{"formula": "inverse perovskite Ca3TlN", "xc": "r²SCAN", "conventional cell volume (Z = 1) [Å³]": 118.4}
{"formula": "C6 N22 Si6 Zr21", "sg": "P-3m1", "xc": "r²SCAN", "volume of the conventional unit cell [Å³]": 643.5, "number of atoms in the cell": 55}
{"formula": "Al1 Se4 W1", "sg": "Cmmm", "xc": "GGA-PBEsol", "cell volume [Å³]": 261.9, "number of atoms in the cell": 12}
{"formula": "indium tantalate", "sg": "I41md", "xc": "r2SCANh", "volume of the conventional unit cell [Å³]": 293.0, "number of formula units Z": 4, "volume per atom [Å³]": 12.21}
{"formula": "Mo1 Pd6 Zn1", "sg": "P4/mmm", "xc": "r²SCAN", "cell volume V [Å³]": 117.9, "number of formula units Z": 1, "volume per atom [Å³]": 14.74}
{"formula": "B2AsP", "sg": "P-4m2", "xc": "r²SCAN", "unit cell volume [Å³]": 50.56, "number of formula units Z": 1}
{"formula": "Au1 Bi2 Ga1", "sg": "R3m", "xc": "GGA-PBEsol", "cell volume V (hexagonal axes) [Å³]": 379.4, "number of atoms in the cell": 12}
{"formula": "Nb2Se3", "sg": "P21/m", "xc": "GGA-PBEsol", "unit-cell volume (Z = 2) [Å³]": 195.3, "volume per atom [Å³]": 19.53}
{"formula": "F1 H1 K1", "sg": "C2/m", "xc": "r²SCAN", "unit-cell volume [Å³]": 212.4, "number of atoms in the cell": 12}
{"formula": "Li3 Sb1 Se4", "sg": "I-42m", "xc": "LDA", "volume of the unit cell (Z = 2) [Å³]": 380.3}
{"formula": "B1 S1 Ta1", "sg": "P-3m1", "xc": "r2SCAN+rVV10", "unit cell volume [Å³]": 84.18, "number of atoms in the cell": 6}
{"formula": "cubic NaWO3", "xc": "GGA-PBE", "conventional cell volume [Å³]": 59.03, "number of formula units Z": 1}
{"formula": "CsN3", "sg": "P4/mmm", "xc": "MS1", "volume of the conventional unit cell [Å³]": 95.05, "number of formula units Z": 1}
{"formula": "Au4 F1 O8 Rb5", "sg": "Pmmm", "xc": "r²SCAN", "unit-cell volume [Å³]": 313.6, "number of formula units Z": 1, "volume per atom [Å³]": 17.42}
{"formula": "Al1 Bi15 Gd16 O48", "sg": "R3", "xc": "r²SCAN", "unit cell volume (hexagonal axes) [Å³]": 3730, "number of atoms in the cell": 240}
{"formula": "La1 O6 Te1 Ti1", "sg": "P312", "xc": "r²SCAN", "cell volume [Å³]": 125.2, "number of formula units Z": 1}
{"formula": "C2 Ge2 Si3 Sn1", "sg": "P3m1", "xc": "GFN1-xTB (tight binding)", "conventional cell volume [Å³]": 132.3, "number of formula units Z": 1}
{"formula": "Au3 Eu1 Ga1", "sg": "I4mm", "xc": "r²SCAN", "volume of the unit cell (10 atoms) [Å³]": 213.8}
{"formula": "Ga1 N2 Y1", "sg": "P3m1", "xc": "LDA", "volume of the conventional unit cell (4 atoms) [Å³]": 56.97}
{"formula": "Pd2AlIn3", "sg": "Pn-3m", "xc": "PET-OMAD-S (machine-learned potential)", "volume of the unit cell [Å³]": 244.8, "number of atoms in the cell": 12}
{"formula": "digallium pentatelluride", "sg": "I4/m", "xc": "GGA-PBE", "unit-cell volume [Å³]": 470.1, "number of atoms in the cell": 14}
{"formula": "S1 Ti3", "sg": "R-3c", "xc": "mBEEF", "volume of the unit cell (hexagonal axes) [Å³]": 404.7, "number of formula units Z": 6, "volume per atom [Å³]": 16.86}
{"formula": "aluminum nitride", "xc": "PET-MAD-S 1.6 (machine-learned potential)", "volume of the unit cell (Z = 2) [Å³]": 41.62}
{"formula": "Bi1 Mn3", "sg": "P63/mmc", "xc": "r²SCAN", "unit cell volume (8 atoms) [Å³]": 147.6}
{"formula": "FeNi4Ge3", "sg": "P4/mmm", "xc": "PET-OMat-S (machine-learned potential)", "cell volume V [Å³]": 100.9, "number of formula units Z": 1}
{"formula": "Mo1 N1 Ta1", "sg": "P4/nmm", "xc": "GGA-PBEsol", "conventional cell volume [Å³]": 72.99, "number of atoms in the cell": 6}
{"formula": "tetragonal strontium hafnate", "sg": "I4/mcm", "xc": "GGA-PBEsol", "unit cell volume [Å³]": 268.8, "number of atoms in the cell": 20, "volume per atom [Å³]": 13.44}
{"formula": "In2Ga3AlP6", "sg": "Cm", "xc": "GGA-PBEsol", "conventional cell volume (Z = 2) [Å³]": 478.5, "volume per atom [Å³]": 19.94}
{"formula": "Al1 Ge1 Ta6", "sg": "Pm-3", "xc": "r²SCAN", "volume of the conventional unit cell (8 atoms) [Å³]": 137.6}
{"formula": "CuPt-ordered InAlP2", "xc": "PET-MAD-S 1.6 (machine-learned potential)", "cell volume (hexagonal axes) [Å³]": 276.3, "number of atoms in the cell": 12}
{"formula": "TiTa2Ru3", "sg": "P4/mmm", "xc": "GGA-PBEsol", "unit cell volume (6 atoms) [Å³]": 90.09, "volume per atom [Å³]": 15.01}
{"formula": "Hg1 Mg1 Se2", "sg": "P21/m", "xc": "r2SCAN+rVV10", "unit-cell volume (8 atoms) [Å³]": 194.0, "volume per atom [Å³]": 24.25}